We ran DFT-PBEsol on Sn2CdAs2 in R-3m (+3% shear, axes [11-20] and [1-100]) (remark: without LO-TO splitting) and found that its top zone-centre optical mode is 178 cm⁻¹.